According to r2SCAN+D3(BJ), 1T-HfSe2 (+1% uniaxial strain along [0001]) has a lowest optical phonon at the zone centre (negative if imaginary) of 105.5 cm⁻¹, a mean lattice thermal conductivity at 300 K of 9.222 W/(m K), a lattice thermal conductivity across the c axis at 300 K of 12.85 W/(m K), a lattice thermal conductivity along the c axis at 300 K of 1.964 W/(m K) and a mean lattice thermal conductivity at 300 K with a single isotope of each element of 9.317 W/(m K). According to PBEsol, BaSr3H4N4 in #44 has a lowest optical phonon at the zone centre (negative if imaginary) of 88.55 cm⁻¹. At the r²SCAN level, the 193Ir Mössbauer spectrum of NdIrGe2 in #71 shows an isomer shift against Ir metal (Ir) of 0.09 mm/s. According to PBEsol, LaZnSbN in #160 has a volume of 22.3 Å³ per atom. At the LDA level, neutral antisite P on the As sublattice in CaMg2PAs in #156 (45-atom cell) shows a calculated widest gap near the Fermi level of 1.288 eV and a calculated gap between filled and empty levels of 1.288 eV. At the r2SCAN+rVV10 level, a film of TaB (111) on Ir4Si5 (001) shows a work of separation of 3.76 J/m², a shortest distance across of 2.11 Å and a contact potential of -0.629 eV. According to r²SCAN, a (0 1 0) slab of FeCo3Ge in #63 (14.1 Å film) has a net moment of 1.44 μB per atom. According to PBEsol, CaPd5 in #191 (on the lattice of SrPd5) has a density of states within about 0.2 eV of the Fermi level of 0.904 states/eV per atom.